Calculated properties

| Crystal | Symmetry | Method | Result |
|---|---|---|---|
| Ti2RuC | P63/mmc | r2SCAN | volume of the unit cell 100.6 Å³; number of formula units Z 2 |
| zinc-blende BeSe | F-43m | r2SCAN | volume of the unit cell (8 atoms) 137.9 Å³ |